Crystal & Symmetry & System & Method & Result \\
\hline
Y$_{4}$Te$_{3}$SeF$_{4}$ & Cm, monoclinic & - & DFT (r2SCAN) & cell volume per atom 23.7 Å3/atom \\
Ba$_{4}$SbAsO & I4mm, tetragonal & - & DFT (r2SCAN) & bulk elastic modulus 37 GPa \\
AgVS$_{2}$ & P$\bar{6}$m2, hexagonal & - & DFT (r2SCAN) & principal component of the electric field gradient at the sulfur site 3.31 ×10²¹ V/m²; EFG asymmetry parameter η at the S site 0.13; modulus of the sulfur nuclear quadrupole coupling e²Qq/h 5.56 MHz; highest NQR transition frequency for S 2.79 MHz \\
YScAu$_{2}$Cd$_{2}$ & P4/mmm, tetragonal & +1.5% (110) biaxial strain & DFT (r2SCAN) & out-of-plane strain ε$_{⊥}$ for the (110) orientation -1.013 % \\